DFT results

compound & space group & method & remark & result \\
\hline
ZnBe$_{3}$Te$_{4}$ & P$\bar{4}$3m & r²SCAN & signs depend on the cell's orientation & piezoelectric stress coefficient (e14) -0.19 C/m² \\
ZnGa2Se3S & P1 & r²SCAN & signs depend on the cell's orientation & piezoelectric stress coefficient (e11) -0.01 C/m²; piezoelectric stress coefficient (e12) -0.01 C/m²; piezoelectric stress coefficient (e13) 0.00 C/m²; piezoelectric stress coefficient (e14) -0.06 C/m²; piezoelectric stress coefficient (e15) -0.04 C/m²; piezoelectric stress coefficient (e16) 0.00 C/m² \\
Mg$_{2}$CdS$_{3}$ & Fdd2 & r²SCAN & signs depend on the cell's orientation & piezoelectric stress coefficient (e15) 0.30 C/m²; piezoelectric stress coefficient (e24) -0.30 C/m²; piezoelectric stress coefficient (e31) 0.30 C/m²; piezoelectric stress coefficient (e32) -0.30 C/m²; piezoelectric stress coefficient (e33) 0.00 C/m² \\
BiScS$_{2}$ & P1 & r2SCAN+rVV10 and r2SCAN & signs depend on the cell's orientation & piezoelectric stress coefficient (e11) -0.07 C/m²; piezoelectric stress coefficient (e12) 0.09 C/m²; piezoelectric stress coefficient (e13) 0.04 C/m²; piezoelectric stress coefficient (e14) -0.20 C/m²; piezoelectric stress coefficient (e15) 0.48 C/m²; piezoelectric stress coefficient (e16) 0.02 C/m² \\
K$_{2}$PbP$_{4}$O$_{12}$ & I$\bar{4}$ & r²SCAN & signs depend on the cell's orientation & piezoelectric stress coefficient (e14) 0.12 C/m²; piezoelectric stress coefficient (e15) 0.21 C/m²; piezoelectric stress coefficient (e31) 0.25 C/m²; piezoelectric stress coefficient (e36) 0.52 C/m² \\
Gd$_{3}$Lu$_{13}$O$_{24}$ & C2 & r2SCAN and HSE06 & signs depend on the cell's orientation & piezoelectric stress coefficient (e34) 0.02 C/m²; piezoelectric stress coefficient (e36) 0.00 C/m² \\
HgZnS$_{2}$ & Cm & r²SCAN & signs depend on the cell's orientation & piezoelectric stress coefficient (e31) 0.07 C/m²; piezoelectric stress coefficient (e32) -0.31 C/m²; piezoelectric stress coefficient (e33) 0.19 C/m²; piezoelectric stress coefficient (e35) -0.26 C/m² \\
Al$_{2}$BiSb & I$\bar{4}$2d & r2SCAN+rVV10 and r2SCAN & signs depend on the cell's orientation & piezoelectric stress coefficient (e14) 0.15 C/m²; piezoelectric stress coefficient (e36) 0.15 C/m² \\
ScSbO$_{3}$ & R3m & r²SCAN & signs depend on the cell's orientation & piezoelectric stress coefficient (e15) -1.09 C/m²; piezoelectric stress coefficient (e22) 0.50 C/m²; piezoelectric stress coefficient (e31) -0.89 C/m²; piezoelectric stress coefficient (e33) -0.69 C/m² \\
TiVO$_{4}$ & Cm & r2SCAN+U and HSE06 & signs depend on the cell's orientation & piezoelectric stress coefficient (e11) 0.17 C/m²; piezoelectric stress coefficient (e12) -0.43 C/m²; piezoelectric stress coefficient (e13) -0.12 C/m²; piezoelectric stress coefficient (e15) -0.11 C/m²; piezoelectric stress coefficient (e24) -0.23 C/m²; piezoelectric stress coefficient (e26) -0.64 C/m² \\
ScSbSe$_{3}$ & R3m & r2SCAN+rVV10 and r2SCAN & signs depend on the cell's orientation & piezoelectric stress coefficient (e15) 0.48 C/m²; piezoelectric stress coefficient (e22) 1.23 C/m²; piezoelectric stress coefficient (e31) 0.51 C/m²; piezoelectric stress coefficient (e33) 0.82 C/m² \\
Cu2ZnSiSe3S & Cm & r²SCAN & signs depend on the cell's orientation & piezoelectric stress coefficient (e11) -0.01 C/m²; piezoelectric stress coefficient (e12) 0.03 C/m²; piezoelectric stress coefficient (e13) 0.02 C/m²; piezoelectric stress coefficient (e15) -0.02 C/m²; piezoelectric stress coefficient (e24) 0.05 C/m²; piezoelectric stress coefficient (e26) 0.01 C/m² \\
CaNb$_{3}$O$_{8}$ & Cm & PBEsol+U & signs depend on the cell's orientation & piezoelectric stress coefficient (e31) -0.28 C/m²; piezoelectric stress coefficient (e32) -0.28 C/m²; piezoelectric stress coefficient (e33) -0.59 C/m²; piezoelectric stress coefficient (e35) 0.00 C/m² \\
Cu$_{2}$AlBSe$_{4}$ & I$\bar{4}$ & r²SCAN & signs depend on the cell's orientation & piezoelectric stress coefficient (e14) -0.04 C/m²; piezoelectric stress coefficient (e15) -0.07 C/m²; piezoelectric stress coefficient (e31) -0.09 C/m²; piezoelectric stress coefficient (e36) 0.10 C/m² \\
NaBaP & P-62m & r2SCAN+rVV10 and r2SCAN & signs depend on the cell's orientation & piezoelectric stress coefficient (e11) 0.03 C/m² \\
In$_{2}$SnSe$_{5}$ & P1 & r2SCAN+rVV10 and r2SCAN & signs depend on the cell's orientation & piezoelectric stress coefficient (e21) -0.04 C/m²; piezoelectric stress coefficient (e22) 0.00 C/m²; piezoelectric stress coefficient (e23) 0.23 C/m²; piezoelectric stress coefficient (e24) -0.04 C/m²; piezoelectric stress coefficient (e25) -0.13 C/m²; piezoelectric stress coefficient (e26) -0.01 C/m² \\
YInSe$_{3}$ & R3m & r2SCAN+rVV10 and r2SCAN & signs depend on the cell's orientation & piezoelectric stress coefficient (e15) 0.02 C/m²; piezoelectric stress coefficient (e22) 0.12 C/m²; piezoelectric stress coefficient (e31) -0.13 C/m²; piezoelectric stress coefficient (e33) -0.80 C/m² \\
Li2CdSnS4 & Pmn21 & r²SCAN & signs depend on the cell's orientation & piezoelectric stress coefficient (e15) 0.18 C/m²; piezoelectric stress coefficient (e24) 0.14 C/m²; piezoelectric stress coefficient (e31) 0.16 C/m²; piezoelectric stress coefficient (e32) 0.22 C/m²; piezoelectric stress coefficient (e33) -0.35 C/m² \\